First-principles data

Q: What does r²SCAN give for Ga2Al3P4As (No. 160)?
A: The conventional cell volume (hexagonal axes) is 627.0 Å³, the number of formula units Z is 3 and the volume per atom is 20.90 Å³.